Calculated properties

SrYAgSe2S in No. 63; r2SCAN; mean atomic volume: 24.6 Å³ per atom
Ti4Mn5FeSi2 in No. 10; r2SCAN (remark: the magnetic order is undecided); highest magnetic moment on any atom: 2.50 Bohr magnetons; magnetization: 0.65 T; magnitude of the spin polarization at the Fermi level: 15 %
LaRhSb2 in No. 12; r2SCAN; a-axis lattice constant: 6.317 Å; lattice parameter b: 6.317 Å; unit cell dimension c: 10.68 Å
ScTiCu4Al2 in No. 141; r2SCAN; width of the hyperbolic frequency range: 0.00 eV; average interband dielectric loss factor ε″ over the 800–2500 nm band: 25
HfCo2Ga3 in No. 191; r2SCAN; Vzz at the Hf nucleus: 26.1 ×10²¹ V/m²; quadrupole asymmetry parameter for hafnium: 0.05; magnitude of the Hf quadrupole coupling constant: 2131 MHz; highest ν_NQR(Hf): 456 MHz; Vzz at the Co nucleus: 3.01 ×10²¹ V/m²; quadrupole asymmetry parameter for cobalt: 0.12
La5Pb3P in No. 193; r2SCAN+SOC (remark: The undoped crystal's own electrons and holes change the coefficient by 10 μV/K or more up to 10²⁰ per cm³ at 300 K, up to 10²¹ at 600 K and up to 10²¹ at 900 K, and the second set's often at heavier doping and lower temperature too. Those values, of which some even have their sign reversed, hang on the gap, and on giving electrons and holes the same relaxation time. r2SCAN can close a real gap. HSE06 gives these bands no gap); undoped thermopower at 300 K with ∇T along a: -108 uV/K; undoped thermopower at 600 K with ∇T along a: -87 uV/K; undoped thermopower at 900 K with ∇T along a: -75 uV/K; intrinsic Seebeck coefficient along the c axis at 300 K: 53 uV/K; intrinsic Seebeck coefficient along the c axis at 600 K: 25 uV/K; intrinsic Seebeck coefficient along the c axis at 900 K: 1 uV/K
HgAl2O(BO3)2 in No. 155; HSE06; calculated smallest direct gap: 4.16 eV
Sr2CuO4 in No. 139, under 8 GPa; optB86b-vdW; mean density of states in a window of roughly ±0.2 eV centred on EF: 0.532 states/eV per atom
C14H16Cl2PtS2 in No. 2; r2SCAN+rVV10; hole effective mass at 3 degrees from the crystallographic a direction: 21 m_e
Mn2Ru(CN)6 (manganese(II) hexacyanoruthenate(II)) in No. 162, 300 K; r2SCAN; ω at 50% κph accumulation (100 nm grains): 66 cm^-1; ω at 90% κph accumulation (100 nm grains): 156 cm^-1
Rb2Mg5As4 in No. 63, As monovacancy (VAs), frac. coords [0, 0.27, 0.1], Wyckoff symbol 8f; r2SCAN+rVV10 with HSE06 band edges; N_unpaired (q = +2): 1; N_unpaired (q = +1): 0.00; N_unpaired (q = 0): 1
VMoSi3C5 in No. 156; HSE06 (remark: doubtful: it includes the strain energy of another functional's geometry); enthalpy of formation: 0.01 eV per atom
TiSi(110) (Pnma)/ZrO2(110) (Pca2_1) Schottky contact; r2SCAN+rVV10 with HSE06 band edges (remark: this method failed a lab check: a barrier's change between two metals on one substrate); Schottky barrier Φn: 1.66 eV; Schottky barrier Φp: 3.84 eV
AgInTeS in Cc, (010) surface, ending in InTeS over Ag, from the bulk band edges; HSE06; surface EA: 4.65 eV
LaRuP2 in P21/m; r2SCAN; unscreened Drude plasma energy: 2.68 eV; lowest principal unscreened plasma frequency: 1.82 eV; lowest plasmon energy: 16.11 eV; solar energy absorption of an opaque layer: 53 %; daylight transmission at 10 nm thickness: 29 %; width of the hyperbolic frequency range: 0.00 eV
PbGe2Br6 in No. 12; rev-vdW-DF2; calculated bandgap energy: 2.16 eV
Mg6Pt5Au in No. 65; r2SCAN; Pt 5d partial density of states at the Fermi level per eV per Pt atom: 0.12; Au 5d partial density of states at the Fermi level per eV per Au atom: 0.056
Na3La2NpSe6 in No. 12; r2SCAN+rVV10 shifted to the HSE06 gap; RI (long-wavelength limit): 2.37; optical permittivity ε_opt: 5.61; real refractive index (589 nm): 2.60; Δn (long-wavelength limit): 0.204; 589 nm birefringence: 0.376; photon energy at which the direct absorption coefficient reaches 1 μm⁻¹: 2.29 eV
Cs2NaMnI6 in No. 164; r2SCAN+U+rVV10; density of states at the Fermi level with spin-orbit coupling: 0.27 per eV per atom
Lu2ZrO5 in No. 63; the study of doping limits (r2SCAN, against HSE06's band edges); n-type dopability limit below the conduction-band minimum (CBM): 0.83 eV; p-type pinning energy relative to the VBM: 2.10 eV
CuHg2GaTe3S in No. 8, biaxially strained by +3.6% in the (001) plane; LDA; calculated bandgap energy: 0.00 eV
(001) Ca4In2O surface in No. 141, 13.7 Å slab; r2SCAN; mean density of states in a window of roughly ±0.2 eV centred on EF: 0.682 states/eV per atom
Al4Si3O12 in No. 122, temperature: 300; HSE06; lattice contribution to the thermal conductivity at 300 K, maximum over all directions (Boltzmann transport, HSE06): 23.15 W/(m·K); isotopically pure mean κL at 300 K (HSE06, BTE): 20.70 W/(m·K); 4-phonon scattering normalised by total scattering for heat-transporting modes at 300 K (phonon Boltzmann equation, HSE06 hybrid DFT): 1.6 %; phonon mean free path at 50% cumulative lattice thermal conductivity at 300 K (BTE, HSE06): 86.4 nm; κL along a at 300 K (HSE06, BTE): 23.15 W/(m·K); lattice thermal conductivity along the b axis at 300 K from the Boltzmann transport equation with HSE06: 23.15 W/(m·K)
TiNbPtAl in No. 47; r2SCAN; unscreened Drude plasma energy: 5.39 eV; lowest principal unscreened plasma frequency: 4.43 eV; lowest plasmon energy: 18.81 eV; Q_LSP (−ε′/ε″) at 633 nm: 0.35; solar energy absorption of an opaque layer: 37 %; daylight transmission at 10 nm thickness: 29 %